DFT results

Task: estimate the DFT-PBEsol result for AlZrSc2C (P4/mmm).
Answer: volume of the unit cell (5 atoms) 88.85 Å³

Task: estimate the SevenNet-l3i5 (machine-learned potential) result for SnGe3Se3Te (Amm2).
Answer: unit cell volume 414.0 Å³, number of formula units Z 2 and volume per atom 25.88 Å³

Task: estimate the DFT (r2SCAN) result for rock-salt SnS.
Answer: conventional cell volume (Z = 4) 194.3 Å³ and volume per atom 24.29 Å³

Task: estimate the ADP (force field) result for Cr (Fm-3m).
Answer: unit cell volume 53.70 Å³, number of atoms in the cell 4 and volume per atom 13.43 Å³

Task: estimate the DFT-PBE result for MgZn2SSe2 (I-4m2).
Answer: cell volume (Z = 2) 280.9 Å³

Q: What does DFT-PBE give for ZnMgO2 (P3m1)?
A: The conventional cell volume is 98.28 Å³ and the number of formula units Z is 2.

Q: What does r2SCAN0 give for Sc2MgO4 (Fd-3m)?
A: The volume of the unit cell (56 atoms) is 660.8 Å³.

Q: What does DFT (r2SCAN) give for Sr3Nb4O12 (Im-3)?
A: The unit cell volume is 510.7 Å³, the number of formula units Z is 2 and the volume per atom is 13.44 Å³.

Q: What does DFT (r2SCAN) give for GaAu5 (P2_1/m)?
A: The conventional cell volume is 210.1 Å³ and the number of formula units Z is 2.

Q: What does DFT (r2SCAN) give for V5W5Si6 (Amm2)?
A: The unit-cell volume is 429.8 Å³ and the number of atoms in the cell is 32.

Q: What does r2SCAN+rVV10 give for Mg4TeSe2S (P-4m2)?
A: The unit-cell volume is 213.9 Å³, the number of atoms in the cell is 8 and the volume per atom is 26.74 Å³.

Task: estimate the DFT (LDA) result for PtRh2Hf (P4/mmm).
Answer: unit cell volume 58.89 Å³, number of formula units Z 1 and volume per atom 14.72 Å³